Task: estimate the r2SCAN meta-GGA result for Pt4SrB (No. 191).
Answer: colour CIELAB (L*) 80, colour CIELAB (a*) -1, colour CIELAB (b*) 7 and colour CIELAB (C*) 7

Q: What does HSE06 hybrid DFT give for the (201) surface plane of MgCa3Te4 (No. 65) (terminated by Te over Ca3MgTe2, from the bulk band edges)?
A: The surface ionization energy is 4.90 eV.

Q: What does r2SCAN meta-GGA give for CoNi3Si2 (Pmn21) (remark: the magnetic order is undecided)?
A: The net moment is 0.00 μB/atom.

Task: estimate the r2SCAN meta-GGA result for Y2TlK3O6 (No. 12).
Answer: mean Bader charge (K) 0.81 e, mean Bader charge (Tl) 1.44 e, mean Bader charge (Y) 2.19 e and mean Bader charge (O) -1.38 e

Task: estimate the r2SCAN meta-GGA result for Mn3As (Pm-3n) (remark: doubtful).
Answer: energy of formation -0.04 eV/atom

Q: What does r2SCAN shifted to the HSE06 gap give for TlBa2O7H7 (No. 15)?
A: The refractive index at 589 nm (at 4° from a) is 1.74, the refractive index at 589 nm (nearly perpendicular to the ab plane) is 1.75 and the refractive index at 589 nm (along b) is 1.76.

Q: What does r2SCAN+U and HSE06 give for VSnO4 (No. 109)?
A: The strongest infrared line is 93 cm-1, the strongest infrared line's intensity is 4178 km/mol, the total infrared intensity is 9294 km/mol and the highest polar longitudinal frequency is 810 cm-1.

Task: estimate the r2SCAN+rVV10 result for the (001) surface plane of SnAuAs (No. 5) (terminated by Sn over Au).
Answer: outer atoms move out from slab middle (Sn) -0.32 Å

Task: estimate the r2SCAN meta-GGA result for delta-tantalum(III) nitride (No. 225).
Answer: states at Fermi level with spin-orbit coupling 0.36 per eV per atom and cohesive energy with spin-orbit coupling 7.10 eV/atom
In experiments on TaN (hexagonal, P-62m), the cohesive energy is 7.8 eV per atom (atomization enthalpy at 298 K, thermochemical cycle).

Task: estimate the r2SCAN meta-GGA result for the (110) surface of MnB13C (Ima2).
Answer: surface energy 2.19 J/m2

Q: What does r2SCAN meta-GGA give for AlPt2HfLa (No. 119)?
A: The field gradient Vzz (La) is 12.0 ×10²¹ V/m², the field gradient's asymmetry (La) is 0.00, the quadrupole coupling size (La) is 59.9 MHz, the highest NQR line (La) is 12.8 MHz and the field gradient's asymmetry (Hf) is 0.00.

Q: What does r2SCAN meta-GGA give for a random solid solution of GdYBiO2 (No. 139)?
A: The mean nearest neighbour distances (Gd–O) is 2.26 Å and the mean nearest neighbour distances (Y–O) is 2.23 Å.

Task: estimate the r2SCAN+rVV10 result for Rb2TlBi (P21/m).
Answer: electron density of states mass 0.42 m_e, effective density of conduction states at 300 K 6.8e+18 per cm³, distance to the next conduction band 0.28 eV, hole mass 1.1 m_e, hole density of states mass 3.0 m_e and effective density of valence states at 300 K 1.3e+20 per cm³

Task: estimate the r2SCAN+rVV10 result for gold(II) sulfate (No. 61).
Answer: electron mass (along c) 16 m_e, electron mass (along a) 16 m_e and electron mass (along b) 41 m_e

Task: estimate the r2SCAN with spin–orbit coupling result for n-type conduction in HgAg2GeS4 (No. 121) (remark: The undoped crystal's own electrons and holes change the coefficient by 10 μV/K or more up to 10¹⁸ per cm³ at 900 K, and the second set's often at heavier doping and lower temperature too. Those values hang on the gap, and on giving electrons and holes the same relaxation time. r2SCAN usually makes a gap too narrow. HSE06 gives these bands a gap of 1.22 eV).
Answer: Seebeck coefficient at 900 K (doping 1e+18 per cm³) -236 μV/K, Seebeck coefficient at 900 K (doping 1e+19 per cm³) -196 μV/K and Seebeck coefficient at 900 K (doping 1e+20 per cm³) -82 μV/K

Q: What does PBE0 give for the Ga_Ge–As_Ge center in rutile germanium(IV) oxide?
A: The binding energy (positive if they attract) (As_Ge(+1) + Ga_Ge(-1) → As_Ge–Ga_Ge(0)) is 0.48 eV.

Q: What does PET-OMat-S (machine-learned potential) give for Zn3Zr4Nb (No. 123)?
A: The lowest optical phonon at the zone centre (negative if imaginary) is 69.06 cm⁻¹.

Q: What does r2SCAN meta-GGA give for PbCs2Cl4 (No. 12)?
A: The bulk modulus is 18 GPa.

Q: What does r2SCAN meta-GGA give for Rh2NiCuAl4 (Amm2)?
A: The lattice constant a is 4.209 Å, the lattice constant b is 5.740 Å, the lattice constant c is 8.505 Å, the density is 7.047 g/cm³, the mean distance to the nearest neighbour is 2.528 Å and the shortest distance from Cu to its first shell of neighbours is 2.524 Å.

Q: What does r2SCAN meta-GGA give for CuPdRh (No. 129)?
A: The colour CIELAB (L*) is 87, the colour CIELAB (a*) is 0.00, the colour CIELAB (b*) is 2 and the colour CIELAB (C*) is 3.

Task: estimate the HSE06 hybrid DFT result for Zr on Y's site in YScO3 (P63cm) (site 2a at 0 0 0) (remark: further charges may be stable).
Answer: transition level above valence band (+1/0) 4.54 eV and transition level below conduction band (+1/0) 0.34 eV

Q: What does r2SCAN meta-GGA give for Al11Mg (No. 191)?
A: The states at the Fermi level per eV per atom of its element (Al 3p) is 0.29.

Task: estimate the r2SCAN meta-GGA result for Co2Pd9Pt (P4/mmm).
Answer: resistivity times mean free path along worst axis 12.6 ×10⁻¹⁶ Ω m² and spin polarisation of current 32 %

Q: What does r2SCAN meta-GGA give for Ir2Mg3Ca2 (No. 12)?
A: The plasma frequency is 3.67 eV, the rms Fermi velocity is 5.20 ×10⁵ m/s, the resistivity times mean free path is 19.9 ×10⁻¹⁶ Ω m², the lowest plasma frequency is 3.17 eV, the highest plasma frequency is 3.92 eV and the resistivity times mean free path along best axis is 17.2 ×10⁻¹⁶ Ω m².

Task: estimate the r2SCAN+U result for MnOF (No. 12).
Answer: largest spin moment within a sphere 3.35 μB

Q: What does r2SCAN meta-GGA give for Pt3MnSr2Sb4 (No. 115)?
A: The electrons per atom (filled shells, Sb 5p) is 3.8 and the band centre from the Fermi level (filled shells, Sb 5p) is -3.67 eV.

Q: What does r2SCAN meta-GGA give for Ga4BaO7 (No. 176)?
A: The strongest Raman line is 454 cm-1, the strongest Raman line percent of area is 24, the strongest Raman line efficiency is 32 ×10⁻⁹ per cm per sr, the total Raman efficiency is 130 ×10⁻⁹ per cm per sr and the mean electronic permittivity is 3.53.

Q: What does r2SCAN meta-GGA give for Mo2Ti (No. 227)?
A: The volume is 16.8 Å³/atom.

Task: estimate the r2SCAN meta-GGA result for Ir3Te2Se4 (C2/m).
Answer: elastic constant (C44) 60.6 GPa, elastic constant (C55) 77.0 GPa, elastic constant (C66) 57.2 GPa, elastic constant (C15) 11.3 GPa, elastic constant (C25) -6.3 GPa and elastic constant (C35) 21.3 GPa

Task: estimate the r2SCAN meta-GGA result for PbGe8Si3 (No. 156) (at a pressure of 4 GPa).
Answer: lowest optical phonon at the zone centre (negative if imaginary) 31.27 cm⁻¹

Q: What does r2SCAN meta-GGA give for ordered Hf0.5Ti0.5Pt2Zn (No. 123)?
A: The density is 15.46 g/cm³, the energy above competing phases is 12 meV/atom, the cohesive energy is 5.53 eV/atom and the states at Fermi level is 0.13 per eV per atom.

Q: What does r2SCAN meta-GGA give for AgPtF6 (P-1)?
A: The net moment is 0.12 μB/atom.